DFT results

- MgZn4O5 (magnesium zinc oxide) in Pna21: DFT-HSE06 total magnetic moment 0.00 μB per formula unit
- PrAgAl in Imm2: DFT-r2SCAN (remark: 4f moments left out) total magnetic moment 0.00 μB/formula unit
- K3U4O13 (potassium uranium oxide) in I4/mmm: DFT-r2SCAN magnetic moment 0.00 μB/formula unit
- MnBiTe3 in C2/m: DFT (LDA) magnetic moment 0.00 μB/formula unit
- Fe2Pt intermetallic in I41/amd: DFT-r2SCAN magnetic moment 6.37 μB per formula unit
- CsAlSn4S10 (cesium aluminum tin sulfide) in P-1: r²SCAN+rVV10 total magnetic moment 0.00 μB/formula unit
- Bi2CdS4 in C2/m: r²SCAN+rVV10 total magnetic moment per formula unit 0.00 μB
- Fe6Ga2B (iron gallium boride) in P-62m: DFT-r2SCAN net moment 15.00 μB per formula unit
- La6TiRu2N9 (lanthanum titanium ruthenium nitride) in Immm: DFT-r2SCAN net moment 0.00 μB/formula unit
- Mg4Pd7Ga6 intermetallic in Im-3m: DFT-r2SCAN magnetic moment 0.00 μB/formula unit
- Dy3Au8In5 intermetallic in Pm-3m: DFT-PBE (remark: 4f moments left out) net moment 0.00 μB/formula unit
- NbS2Se2V in P3m1: DFT-PBE (remark: another spin order may be lower) net magnetic moment 0.92 μB/formula unit